Calculated properties

Q: What does r2SCAN0 give for Ba16InZr3O24 (#1)?
A: The crystallographic density Dx is 6.17 g/cc.

Q: What does r²SCAN give for Cr3N (C2221)?
A: The crystallographic density Dx is 6.14 g/cc, the E_compound − E_competing phases is 162 meV per atom, the cohesive energy of the solid is 4.08 eV atom⁻¹ and the total DOS at the Fermi energy is 0.41 per eV per atom.

Task: estimate the r²SCAN result for BaNiGa (P-6m2).
Answer: crystallographic density Dx 5.826 g/cc, mean distance to the closest neighbouring atom 2.768 Å, a-axis lattice constant 4.180 Å, c-axis lattice parameter 5.004 Å and average Ga-site bond length (3 nearest neighbors) 2.414 Å

Q: What does r2SCAN+rVV10 give for SnY4S7 (#164)?
A: The crystallographic density Dx is 3.831 g/cc, the mean distance to the closest neighbouring atom is 2.715 Å, the a-axis lattice constant is 4.018 Å, the c-axis lattice parameter is 21.66 Å and the average Y-site bond length (6 nearest neighbors) is 2.772 Å.

Q: What does r²SCAN give for Zn4Ta2O9 (#165)?
A: The crystallographic density Dx is 7.77 g/cc, the E_compound − E_competing phases is 31 meV per atom and the cohesive energy of the solid is 5.46 eV atom⁻¹.

Q: What does r2SCAN+rVV10 give for TlAgSe2 (#33)?
A: The crystallographic density Dx is 6.79 g/cc, the E_compound − E_competing phases is 32 meV per atom and the cohesive energy of the solid is 2.94 eV atom⁻¹.

Q: What does HSE06+D3 give for hcp Ar (P63/mmc)?
A: The crystallographic density Dx is 1.522 g/cc.
Measurements on Ar (fcc, Fm-3m) find a density of 1.623 g/cm³ (at triple point).

Task: estimate the r²SCAN result for non-crystalline Co40Ni26B34 (at.%) (remark: a learned potential made the glass).
Answer: dens. 7.929 g/cc, mean coordination number ⟨r⟩ 11.8, bond length (mean) 2.322 Å and formation energy relative to the pure elements -0.0681 eV atom⁻¹

Task: estimate the r2SCAN+U+rVV10 result for Fe(O2)F2 (#2).
Answer: crystallographic density Dx 3.10 g/cc

Q: What does r²SCAN give for non-crystalline Fe67Zr20Co13 (at.%) (remark: a learned potential made the glass)?
A: The mass density ρm is 7.55 g/cc.

Task: estimate the r2SCAN+rVV10 result for LiGa2AsTe2 (#119).
Answer: crystallographic density Dx 4.94 g/cc, E_compound − E_competing phases 28 meV per atom and cohesive energy of the solid 3.22 eV atom⁻¹

Q: What does r2SCAN+D3(BJ) give for BiN2F5 (Immm)?
A: The crystallographic density Dx is 3.907 g/cc, the mean distance to the closest neighbouring atom is 1.767 Å, the a-axis lattice constant is 4.278 Å, the unit cell dimension b is 7.409 Å, the c-axis lattice parameter is 8.903 Å and the average Bi-site bond length (6 nearest neighbors) is 2.022 Å.

Q: What does r2SCAN+rVV10 give for In2O3–GeO2–MgO glass (40.8 mol% In2O3, 32.4 mol% GeO2, 26.8 mol% MgO) (remark: a learned potential made the glass)?
A: The mass density ρm is 5.76 g/cc.

Task: estimate the r2SCAN+rVV10 result for LaPdCu2 (#63).
Answer: crystallographic density Dx 8.52 g/cc, cohesive energy of the solid 4.61 eV atom⁻¹ and total DOS at the Fermi energy 0.405 per eV per atom

Q: What does r²SCAN give for MgZn4HgSe4Te2 (#8)?
A: The crystallographic density Dx is 5.568 g/cc, the mean distance to the closest neighbouring atom is 2.514 Å, the a-axis lattice constant is 7.287 Å, the unit cell dimension b is 12.56 Å, the c-axis lattice parameter is 6.892 Å and the ∠(a, c) of the conventional cell is 90.15 degrees.

Q: What does r²SCAN give for MoSi62Sb (R3m)?
A: The crystallographic density Dx is 2.49 g/cc, the E_compound − E_competing phases is 77 meV per atom and the cohesive energy of the solid is 4.59 eV atom⁻¹.